Computed values

r²SCAN0 run on Ca2HgP2 (I4/mmm) finished: conventional cell volume = 273.4 Å³, number of atoms in the cell = 10
DFT (r2SCAN) run on ReTa (Pm-3m) finished: conventional cell volume = 32.36 Å³, number of formula units Z = 1
WC run on Al7As2P3Sb2 (R3m) finished: unit-cell volume (hexagonal axes, Z = 3) = 1001 Å³, volume per atom = 23.84 Å³
DFT (r2SCAN) run on Y3MgAgAu2Al2 (Amm2) finished: volume of the unit cell (Z = 2) = 388.1 Å³
DFT-PBEsol run on boron subarsenide (B6As) finished: volume of the unit cell (hexagonal axes, Z = 6) = 385.7 Å³
DFT (LDA) run on Cs2MgZnAg2Se4 (C222) finished: unit-cell volume (20 atoms) = 549.0 Å³
DFT (r2SCAN) run on tau-boride B6Co21Nb2 finished: conventional cell volume (Z = 4) = 1143 Å³
vdW-DF3-opt2 run on Ca2CuO3 (Immm) finished: volume of the unit cell = 148.3 Å³, number of formula units Z = 2
DFT-PBE run on AgBS2 (I-42d) finished: conventional cell volume (Z = 4) = 261.7 Å³, volume per atom = 16.36 Å³
hybrid DFT (HSE06) run on Ta3Ti4 (I4/mmm) (remark: doubtful: it relaxed to a cell whose proportions differ from the given one's by over 8%) finished: unit cell volume (14 atoms) = 246.3 Å³
DFT (r2SCAN) run on AgCdCl4Cu (Imma) finished: unit cell volume (Z = 4) = 638.4 Å³
GFN1-xTB (tight binding) run on C5Ge3 (Cm) finished: unit cell volume = 215.3 Å³, number of formula units Z = 2, volume per atom = 13.45 Å³
DFT (r2SCAN) run on Ar2NaSbF6 (Fm-3m) finished: conventional cell volume = 673.2 Å³, number of atoms in the cell = 40
DFT-PBEsol run on Au2Sc (I4/mmm) finished: unit-cell volume = 107.0 Å³, number of formula units Z = 2
PET-MAD-S 1.6 (machine-learned potential) run on Au4BaS6 (R-3m) finished: unit cell volume (hexagonal axes, Z = 3) = 1094 Å³, volume per atom = 33.16 Å³
DFT-PBEsol run on 2H-silver indium oxide (P63/mmc) finished: cell volume (Z = 2) = 116.6 Å³, volume per atom = 14.58 Å³
HISS run on La7In (Fm-3m) finished: volume of the conventional unit cell (Z = 4) = 1163 Å³
DFT (r2SCAN) run on SrAc2Sc2O7 (I4mm) finished: volume of the conventional unit cell (Z = 2) = 350.2 Å³
DFT-PBEsol run on NiAs-type nickel monoantimonide finished: volume of the conventional unit cell (Z = 2) = 67.29 Å³, volume per atom = 16.82 Å³
PET-OMat-S (machine-learned potential) run on Si3C2Ge (Cm) finished: volume of the conventional unit cell = 319.7 Å³, number of formula units Z = 4, volume per atom = 13.32 Å³
rigid-ion Morse (force field) run on θ-aluminum(III) oxide (C2/m) finished: volume of the unit cell (Z = 4) = 178.7 Å³
CHGNet 0.3.0 (machine-learned potential) run on GeSSnTe (R3m) finished: volume of the unit cell (hexagonal axes, 12 atoms) = 318.4 Å³
rigid-ion Morse (force field) run on titanium(IV) oxide (P3221) finished: conventional cell volume (Z = 3) = 172.7 Å³, volume per atom = 19.19 Å³
GFN1-xTB (tight binding) run on InAl3BAs5 (R3m) finished: unit cell volume (hexagonal axes, Z = 3) = 621.2 Å³